Mg2HgZnTe3S in Cm; DFT-r2SCAN; static ε_r: 11.2
B2 NiMn, uniaxial strain ε = +2% along [001]; DFT-PBEsol; magnetic moment: 2.15 Bohr magnetons per atom
MgZn2In2O6 in R3m, -2% biaxial strain in the (11-20) plane; HISS; calculated direct gap E_g,dir: 3.549 eV
CsRb2Np3O12 in R-3m; DFT-r2SCAN; nearest-neighbour Np–O distance: 1.81 Å; nearest-neighbour Rb–O distance: 3.01 Å; nearest-neighbour Cs–O distance: 3.09 Å
ZrGeTe3 in Pnma; r2SCAN+rVV10; bulk modulus B_0: 22 GPa
La2Ir4ZnSi3 in P-4m2; DFT-r2SCAN; R(450 nm): 45 %; R(550 nm): 52 %; R(633 nm): 53 %; R(650 nm): 53 %
TaIr2 in I4_1/amd; PET-OMat-S (machine-learned potential); bulk modulus B_0: 290 GPa
SrCd2As2 in P-3m1; a fit to the RPA's screening (on r2SCAN's bands); screening parameter μ: 1.21 Å⁻¹
PbV(PO4)2 in C2/m; r2SCAN+U shifted to the HSE06 gap; refractive index in the long-wavelength limit: 1.93; ε_∞: 3.72; refractive index at a wavelength of 589 nm: 1.99; long-wavelength refractive-index anisotropy: 0.141; birefringence at 589 nm: 0.169; Abbe number: 20
Rb3As in Fm-3m; MS0; V/N: 38.7 Å3/atom
PbZnSSe in Cm; DFT-r2SCAN; hole effective mass (harmonic mean over directions): 0.373 m_0
Pm-3m MgAg(100) on Fm-3m CaS(100); r2SCAN+rVV10; closest atomic contact across the interface: 2.64 Å; interface dipole Δ: 1.24 eV